Computed values

According to r²SCAN+rVV10, Na2TlNp3Te6 (C2/m, No. 12) has a V_zz(Na) of -0.096 ×10²¹ V/m², a quadrupole asymmetry parameter for sodium of 0.25, a Na quadrupolar coupling constant C_Q (absolute value) of 0.240 MHz, a frequency of the uppermost Na NQR line of 0.121 MHz, a V_zz(Tl) of -1.09 ×10²¹ V/m² and a quadrupole asymmetry parameter for thallium of 0.27.
According to r²SCAN, Li2(BF4)F (I4_1/amd, No. 141) has a maximum phonon frequency of 1184 cm-1, an ω_LO,max at Γ of 1183 cm-1, a ⟨ω_ph⟩ of 412 cm-1, a Debye temperature from the mean phonon frequency of 790 K, a largest phonon band gap of 238 cm-1 and a zero-point energy (ZPE) of 76.6 meV atom⁻¹.